Computed values

formula	symmetry	functional	ρ [g/cm³]	average bond length from Cl to its 6 closest atoms [Å]	average bond length from I to its 6 closest atoms [Å]
Li2ICl	P4/mmm	r2SCAN	3.288	2.813	2.813